Simulation summary

compound	symmetry	system	theory	remark	result
Al₄C₄Si	P6₃mc, hexagonal	+2.25% uniaxial strain along [11-20]	r2SCAN meta-GGA	without LO-TO splitting	ω_max(Γ) 917 cm-1
AgDyMg	P6̄2m, hexagonal	-	r2SCAN meta-GGA	-	elastic constant C11 83.5 GPa; elastic constant C12 45.1 GPa; elastic constant C13 59.6 GPa; elastic constant C33 72.6 GPa; elastic constant C44 35.2 GPa
Li₄Mn₃S₈Ta	R3̄m, rhombohedral	-	r2SCAN meta-GGA	-	E_form -1.23 eV/atom
Cr₃CsS₅	C2/m, monoclinic	-	r2SCAN shifted to the HSE06 gap	-	calculated absorption edge offset above E_g 0.18 eV; energy at which direct absorption first reaches 10 per micrometre 2.40 eV; α at 589 nm (direct transitions only) 0.00 per μm; theoretical maximum power conversion efficiency of a 0.5 μm thick solar cell from direct absorption 17.1 %